Within r2SCAN+rVV10, HfP2Se6 [No. 146] (at 300 K) is found to have a third-order anharmonic force in classically sampled thermal configurations as a percent of the harmonic force of 17, a percentage share of four-phonon interactions in the scattering of heat-conducting phonons of 8 and a tunnelling contribution as a percentage of thermal conductivity of 2. MnSnO3 [R-3c] was studied in r2SCAN+U, where its energy above the hull (EAH) equals 51 meV atom⁻¹, its density ρ equals 6.23 g cm⁻³ and its ΔEf with SOC equals -1.927 eV atom⁻¹. LaNiGeSi [No. 63] was studied in DFT-r2SCAN, where its density of electronic states at εF equals 0.40 per eV per atom. Within SevenNet-0+D3(BJ) (machine-learned potential), a neutral In vacancy defect (site 6 of 6) in In3PAs2 [No. 156] (48-atom cell, from the pure elements) is found to have a defect formation enthalpy ΔHf of 1.62 eV. Within PBEsol+SOC, CuMoSe4 [No. 2] is found to have a near-Fermi-level density of states (DOS, window half-width ≈ 0.4 eV) of 0.532 states/eV per atom. Electron transport in AlSiO3 [No. 162] was studied in HSE06 with spin–orbit coupling, where its thermopower S with 1e+18 carriers/cm³ at 600 K equals -838 uV/K, its thermopower S with 1e+19 carriers/cm³ at 600 K equals -640 uV/K, its thermopower S with 1e+20 carriers/cm³ at 600 K equals -442 uV/K and its thermopower S with 1e+21 carriers/cm³ at 600 K equals -247 uV/K. Within DFT-r2SCAN, ordered Hf0.5Zr0.5Fe [No. 123] is found to have a largest sphere-integrated spin magnetisation of 1.25 μ_B. A Zn dopant on an Ag site (site 1 of 2) in MnAu12Ag3 [No. 123] (1 in 6) was studied in PBEsol+DMFT, where its largest long-lived d-shell local moment in the paramagnetic state equals 3.934 μ_B and its largest instantaneous d-shell moment m_inst equals 4.008 μ_B. Within r2SCAN+rVV10, NaLaP2Se6 [No. 2] is found to have a mean Bader charge on sodium atoms of 0.88 e, a mean Bader charge on lanthanum atoms of 1.87 e, a mean Bader charge on phosphorus atoms of 0.41 e and a mean Bader charge on selenium atoms of -0.59 e. Lu6WO12 [R-3] was studied in PET-OMat-S (machine-learned potential), where its volume equals 12.9 Å³ per atom. Within r2SCAN+U shifted to the HSE06 gap, BiV5O10 [C2/m] is found to have a refractive index along the a axis at 589 nm of 2.11, a refractive index along c* at a wavelength of 589 nm of 2.63 and a real part of the refractive index for E ∥ b at 589 nm of 3.37. La2Ir3CuSi4 [P-4m2] was studied in DFT-r2SCAN, where its ε2 at 0.5 eV excluding the intraband (Drude) term equals 69, its ε2 at 0.75 eV excluding the intraband (Drude) term equals 68, its ε2 at 1 eV excluding the intraband (Drude) term equals 36, its ε2 at 1.25 eV excluding the intraband (Drude) term equals 34, its ε2 at 1.5 eV excluding the intraband (Drude) term equals 21 and its ε2 at 2 eV excluding the intraband (Drude) term equals 12.